Simulation summary

compound  space group  method  result
Sr₄AuIn₃  P4/mmm, no. 123  r2SCAN  energy above the hull (EAH) 46 meV atom⁻¹; cohesive energy 2.81 eV atom⁻¹; density of states at the Fermi level 0.54 per eV per atom; bare Sommerfeld coefficient 10.16 mJ/(mol K²); calculated density 5.81 g/cc; E_form (SOC) -0.584 eV atom⁻¹
Ca₂MnRh₂  Immm, no. 71  r2SCAN  energy above the hull (EAH) 0.0 meV atom⁻¹; cohesive energy 4.06 eV atom⁻¹; density of states at the Fermi level 0.41 per eV per atom; bare Sommerfeld coefficient 4.80 mJ/(mol K²); calculated density 5.49 g/cc
TaNi₃  Pmmn, no. 59  r2SCAN  energy above the hull (EAH) 0.0 meV atom⁻¹; cohesive energy 5.82 eV atom⁻¹; density of states at the Fermi level 0.59 per eV per atom; bare Sommerfeld coefficient 5.56 mJ/(mol K²); calculated density 12.36 g/cc; E_form (SOC) -0.341 eV atom⁻¹
Pt6InGa  P4/mmm  r2SCAN  energy above the hull (EAH) 14 meV atom⁻¹; cohesive energy 5.36 eV atom⁻¹; density of states at the Fermi level 0.76 per eV per atom; bare Sommerfeld coefficient 14.32 mJ/(mol K²); calculated density 18.08 g/cc; E_form (SOC) -0.415 eV atom⁻¹
BaRhAs  P2₁3, no. 198  r2SCAN+rVV10  energy above the hull (EAH) 0.0 meV atom⁻¹; cohesive energy 4.73 eV atom⁻¹; density of states at the Fermi level 0.26 per eV per atom; bare Sommerfeld coefficient 1.86 mJ/(mol K²); calculated density 7.09 g/cc
CaAu₅Si₂  Immm, no. 71  r2SCAN  energy above the hull (EAH) 38 meV atom⁻¹; cohesive energy 3.89 eV atom⁻¹; density of states at the Fermi level 0.29 per eV per atom; bare Sommerfeld coefficient 5.36 mJ/(mol K²); calculated density 11.79 g/cc; E_form (SOC) -0.341 eV atom⁻¹
MgCuBi  P6₃mc, no. 186  r2SCAN  energy above the hull (EAH) 108 meV atom⁻¹; cohesive energy 2.70 eV atom⁻¹; density of states at the Fermi level 0.18 per eV per atom; bare Sommerfeld coefficient 1.26 mJ/(mol K²); calculated density 7.69 g/cc; E_form (SOC) -0.044 eV atom⁻¹
Mg₃PdIn₃Ge₂  P6̄2m, no. 189  r2SCAN  energy above the hull (EAH) 101 meV atom⁻¹; cohesive energy 2.93 eV atom⁻¹; density of states at the Fermi level 0.17 per eV per atom; bare Sommerfeld coefficient 3.69 mJ/(mol K²); calculated density 6.02 g/cc
CoPd  Cmmm  r2SCAN  energy above the hull (EAH) 75 meV atom⁻¹; cohesive energy 4.36 eV atom⁻¹; density of states at the Fermi level 0.93 per eV per atom; bare Sommerfeld coefficient 4.38 mJ/(mol K²); calculated density 10.4 g/cc
Fe₆Ni₂Pt  C2/m, no. 12  r2SCAN  energy above the hull (EAH) 52 meV atom⁻¹; cohesive energy 4.87 eV atom⁻¹; density of states at the Fermi level 0.63 per eV per atom; bare Sommerfeld coefficient 13.41 mJ/(mol K²); calculated density 9.88 g/cc; E_form (SOC) -0.094 eV atom⁻¹
Co13Ni16  I-43m  r2SCAN  energy above the hull (EAH) 83 meV atom⁻¹; cohesive energy 4.63 eV atom⁻¹; density of states at the Fermi level 0.83 per eV per atom; bare Sommerfeld coefficient 56.5 mJ/(mol K²); calculated density 9.04 g/cc
Sc2NiZn16  R3m  r2SCAN  energy above the hull (EAH) 23 meV atom⁻¹; cohesive energy 2.12 eV atom⁻¹; density of states at the Fermi level 0.37 per eV per atom; bare Sommerfeld coefficient 16.5 mJ/(mol K²); calculated density 7.12 g/cc
Y₃Al₃Sn₂  Cmcm, no. 63  r2SCAN  energy above the hull (EAH) 104 meV atom⁻¹; cohesive energy 4.26 eV atom⁻¹; density of states at the Fermi level 0.49 per eV per atom; bare Sommerfeld coefficient 9.20 mJ/(mol K²); calculated density 5.13 g/cc; E_form (SOC) -0.557 eV atom⁻¹
Ce2NiGa12  P4/nbm  r2SCAN  energy above the hull (EAH) 0.0 meV atom⁻¹; cohesive energy 3.56 eV atom⁻¹; density of states at the Fermi level 0.30 per eV per atom; bare Sommerfeld coefficient 10.8 mJ/(mol K²); calculated density 7.01 g/cc
AuInAs₂  P2/m, no. 10  r2SCAN  energy above the hull (EAH) 132 meV atom⁻¹; cohesive energy 2.97 eV atom⁻¹; density of states at the Fermi level 0.38 per eV per atom; bare Sommerfeld coefficient 3.56 mJ/(mol K²); calculated density 8.55 g/cc; E_form (SOC) -0.092 eV atom⁻¹
Ca2YZn6  P6/mmm  r2SCAN  energy above the hull (EAH) 35 meV atom⁻¹; cohesive energy 2.23 eV atom⁻¹; density of states at the Fermi level 0.72 per eV per atom; bare Sommerfeld coefficient 15.30 mJ/(mol K²); calculated density 4.97 g/cc
Ir₂ZnSn  I4/mmm, no. 139  r2SCAN  energy above the hull (EAH) 61 meV atom⁻¹; cohesive energy 4.93 eV atom⁻¹; density of states at the Fermi level 0.25 per eV per atom; bare Sommerfeld coefficient 2.36 mJ/(mol K²); calculated density 15.46 g/cc; E_form (SOC) -0.156 eV atom⁻¹
LaMgIrSi₂  I4̄m2, no. 119  r2SCAN  energy above the hull (EAH) 81 meV atom⁻¹; cohesive energy 5.19 eV atom⁻¹; density of states at the Fermi level 0.38 per eV per atom; bare Sommerfeld coefficient 4.50 mJ/(mol K²); calculated density 7.32 g/cc; E_form (SOC) -0.769 eV atom⁻¹
CaLa₃Co₈P₈  P4/mmm, no. 123  r2SCAN  energy above the hull (EAH) 0.0 meV atom⁻¹; cohesive energy 4.91 eV atom⁻¹; density of states at the Fermi level 0.53 per eV per atom; bare Sommerfeld coefficient 24.8 mJ/(mol K²); calculated density 6.31 g/cc
Fe3Rh3Ir2  Pmmm  r2SCAN  energy above the hull (EAH) 71 meV atom⁻¹; cohesive energy 5.68 eV atom⁻¹; density of states at the Fermi level 0.75 per eV per atom; bare Sommerfeld coefficient 14.16 mJ/(mol K²); calculated density 13.33 g/cc; E_form (SOC) -0.111 eV atom⁻¹
La5YAl6  Immm  r2SCAN  energy above the hull (EAH) 78 meV atom⁻¹; cohesive energy 4.17 eV atom⁻¹; density of states at the Fermi level 0.31 per eV per atom; bare Sommerfeld coefficient 8.6 mJ/(mol K²); calculated density 4.86 g/cc
KZn₁₃  Fm3̄c, no. 226  r2SCAN  energy above the hull (EAH) 0.0 meV atom⁻¹; cohesive energy 1.53 eV atom⁻¹; density of states at the Fermi level 0.12 per eV per atom; bare Sommerfeld coefficient 4.1 mJ/(mol K²); calculated density 6.59 g/cc
Ba₄Se₂IBr  P2/m, no. 10  r2SCAN+rVV10  energy above the hull (EAH) 15 meV atom⁻¹; cohesive energy 4.24 eV atom⁻¹; density of states at the Fermi level 0.46 per eV per atom; bare Sommerfeld coefficient 8.72 mJ/(mol K²); calculated density 5.11 g/cc; E_form (SOC) -2.078 eV atom⁻¹
Ni₃SnS₄  C2, no. 5  r2SCAN  energy above the hull (EAH) 92 meV atom⁻¹; cohesive energy 4.02 eV atom⁻¹; density of states at the Fermi level 0.19 per eV per atom; bare Sommerfeld coefficient 3.52 mJ/(mol K²); calculated density 4.82 g/cc; E_form (SOC) -0.393 eV atom⁻¹